{"formula": "tetragonal Zn3BeS4(100)", "sg": "I-42m", "case": "d_slab = 5.2 Å", "xc": "DFT (LDA)", "E_vac − E_VBM [eV]": 6.28}
{"formula": "monoclinic SnTi3O8(100)", "sg": "P2", "case": "top layer 2 O, then 2 Ti, from the bulk band edges", "xc": "DFT-r2SCAN", "E_vac − E_VBM [eV]": 8.18}
{"formula": "rhombohedral Zn3BeSe4(11-20)", "sg": "R3m", "case": "d_slab = 5.8 Å", "xc": "DFT-PBEsol", "E_vac − E_VBM [eV]": 5.77}
{"formula": "monoclinic Sb2F7(011)", "sg": "P21/m", "case": "top layer 2 F, then F, from the bulk band edges", "xc": "DFT-HSE06", "E_vac − E_VBM [eV]": 9.18}
{"formula": "Cd2ZnS2Te", "sg": "Cm", "case": "(010) surface, 4.1 Å film", "xc": "r2SCAN+SOC", "E_vac − E_VBM [eV]": 6.00}
{"formula": "murdochite-type MnNi6O8(100)", "sg": "Fm-3m", "case": "top layer O, then Ni4O2, from the bulk band edges", "xc": "DFT-HSE06", "E_vac − E_VBM [eV]": 6.33}
{"formula": "stannite SnFeCu2S4(101)", "case": "top layer half a plane of Sn, then S, from the bulk band edges", "xc": "DFT-HSE06", "E_vac − E_VBM [eV]": 5.92}
{"formula": "trigonal V2Zn2BaO8(0001)", "sg": "P-3", "case": "top layer half a plane of Ba, then 3 O, from the bulk band edges", "xc": "DFT-HSE06", "E_vac − E_VBM [eV]": 6.08}
{"formula": "BaBF5", "sg": "Pmn21", "case": "(100) surface, 12.4 Å film", "xc": "PBEsol+D3", "E_vac − E_VBM [eV]": 7.86}
{"formula": "orthorhombic GaPdAgO4(001)", "sg": "Imma", "case": "top layer half a plane of Ag, then 2 O, from the bulk band edges", "xc": "DFT-HSE06", "E_vac − E_VBM [eV]": 6.03}
{"formula": "vacancy-ordered double perovskite PtCs2Cl6(111)", "sg": "Fm-3m", "case": "top layer Cs, then 3 Cl, from the bulk band edges", "xc": "r2SCAN+rVV10", "E_vac − E_VBM [eV]": 6.73}
{"formula": "In3Ga2PSb4", "sg": "R3m", "case": "(11-20) surface, 4.4 Å film", "xc": "HSEsol", "remark": "doubtful: this k-mesh is coarse for a metal", "E_vac − E_VBM [eV]": 5.41}